Simulation summary

* GaRuO4 (space group Cmmm): r²SCAN net magnetisation per formula unit 0.00 Bohr magnetons